| formula | symmetry | case | theory | remark | result |
|---|---|---|---|---|---|
| tetragonal BLiO2 | - | temperature: 300 K | r²SCAN | - | median mean free path of heat carriers 72 nm; κ-weighted median phonon speed 6.5 km/s; τ_median of heat-conducting phonons 10 ps |
| tetragonal Hg2Mg2Rh | I4/mmm | - | r²SCAN | - | ε″ (interband, 0.5 eV) 32; ε″ (interband, 0.75 eV) 34; ε″ (interband, 1 eV) 44; ε″ (interband, 1.25 eV) 38; ε″ (interband, 1.5 eV) 29; ε″ (interband, 2 eV) 18 |
| monoclinic AlPS4 | P2_1/c | - | r²SCAN+rVV10 | - | shear modulus μ 9.0 GPa; E 22.8 GPa; lateral contraction ratio ν 0.27; density 2.23 g/cm³; K 15.7 GPa; universal anisotropy 5.6 |
| rhombohedral GeH3K | R3m | - | QSGW | - | calculated electronic band gap 3.73 eV |
| Sr3Sc2Bi4 | C2/m | - | r²SCAN+rVV10 | - | mean imaginary dielectric constant ε₂ due to interband transitions at wavelengths of 800 to 2500 nm 5.9 |
| Al(110) [Fm-3m] on a SrTl(110) [Pm-3m] substrate | - | - | r²SCAN+rVV10 | - | work of separation W_sep 1.77 J/m^2; d_min (film–substrate) 2.88 Å; contact potential difference (CPD) 1.13 eV |
| Na2ZnGe2S6 | Cc | - | SCAN | - | E_f -0.83 eV/atom |
| filled skutterudite Fe4NdP12 | - | - | r²SCAN | - | reflectivity (450 nm) 46 %; reflectivity (550 nm) 46 %; reflectivity (633 nm) 48 %; reflectivity (650 nm) 48 % |
| rhombohedral HfO3Sn(0001) | R-3 | - | r²SCAN | - | E_surf 0.03 J/m^2 |
| monoclinic C4H10F4GeS2 | P2_1/c | pressurized to 1.5 GPa | rVV10 | doubtful | CBM effective mass 3.78 m_e |
| monoclinic AsBa6Pd2 | C2/m | - | r²SCAN+rVV10 | - | single-crystal elastic constant C46 4.3 GPa |
| TaRhCoZn | F-43m | - | GGA-PBEsol | - | cell volume per atom 13.5 Å^3/atom |